compound & space group & theory & result \\
\hline
orthorhombic SmYCo & #71 & PET-OMat-S (machine-learned potential) & unit cell volume (Z = 4) 299.7 Å³ \\
orthorhombic barium diselenide & #63 & DFT (PBEsol) & volume of the conventional unit cell (Z = 4) 408.2 Å³ \\
monoclinic Rb2(SH)(SeH) & #6 & HSE06 hybrid DFT & unit-cell volume (6 atoms) 172.9 Å³; volume per atom 28.81 Å³ \\
metacinnabar (mercury sulfide) & - & PET-MAD-S 1.6+D3(BJ) (machine-learned potential) & cell volume 205.7 Å³; number of atoms in the cell 8 \\